Computed values

| formula | space group | case | theory | remark | calculated band-gap energy [eV] | observed |
|---|---|---|---|---|---|---|
| CoTlCl$_4$ | P$\bar{1}$ | - | HSE06 hybrid DFT | - | 1.83 | - |
| GaInB$_2$As$_4$ | P1 | - | HISS | - | 1.14 | - |
| Ti$_2$KH$_2$F$_{11}$ | P$\bar{1}$ | - | r2SCAN meta-GGA | - | 5.18 | - |
| omeiite (OsAs$_2$) | Pnnm | on the r2SCAN structure | GLLB-SC | - | 1.18 | band gap 0.9 eV (C18) |
| Cr3Co | - | (001) film, about 8 Å thick ({110} on the underlying cubic axes), with Cu for the outermost Co | DFT-LDA | doubtful | 0.00 | - |
| (Ga$_{0.9375}$Y$_{0.0625}$)$_2$Se$_3$ | Cc | disordered solid solution | HSE06 hybrid DFT | - | 2.16 | - |
| Sn$_2$Bi$_2$Te$_5$ | P$\bar{3}$m1 | - | rev-vdW-DF2 | - | 0.33 | - |
| Pd$_2$CaPSb | I4mm | - | HISS | - | 0.00 | - |
| LiScUSe4 | Imma | - | HSE06 hybrid DFT | - | 2.07 | - |
| Zn2In2S5 | R3m | -1.5% biaxial strain in the (11-20) plane | HSE06+D3 | - | 1.16 | unstrained Zn2In2S5 (IIIa, R3m): band gap 2.5 eV (300 K, direct, E perpendicular to c, reflection) |
| Cu$_3$Nb | I4/mmm | on the lattice of NbAl3 | DFT (PBEsol) | - | 0.00 | - |
| Mn$_{17}$Hf$_2$ | P1 | - | r2SCAN meta-GGA | - | 0.00 | - |
| WLa$_2$O$_6$ | P2/c | - | r2SCAN meta-GGA | - | 3.64 | - |
| rock salt magnesium sulfide | Fm$\bar{3}$m | - | HSE06 hybrid DFT | - | 3.82 | - |
| Cs3Mo2O8H | C2/m | - | HSE06 hybrid DFT | - | 5.82 | - |
| BaAg2Al | P63/mmc | (10-10) surface, 11.9 Å film | HSE03+SOC | - | 0.00 | - |
| CoRuMo | P6$_3$/mmc | - | HSE06 hybrid DFT | - | 0.00 | - |
| W$_7$HfCa$_{23}$PoO$_{48}$ | P$\bar{1}$ | - | r2SCANh | - | 2.11 | - |
| YCr$_{0.75}$Mn$_{0.25}$O$_3$ | Pnma | disordered solid solution | HSE06 hybrid DFT | - | 2.79 | - |
| Mg7In2 | P-31m | (11-20) surface, 5.5 Å film | MS0 | - | 0.00 | - |
| SnZn3Se3Te | R3m | - | HSE06 hybrid DFT | doubtful | 0.26 | - |
| BaMo$_{0.2}$Sn$_{0.8}$(PO$_4$)$_2$ | C2/m | disordered solid solution | HSE06 hybrid DFT | - | 2.12 | - |
| As$_4$Se$_5$ | P2$_1$/m | on the lattice of As4S5 | GW (G0W0@r2SCAN) | - | 2.03 | - |
| HgPd$_2$Pt$_2$ | Immm | - | HSE12 | - | 0.00 | - |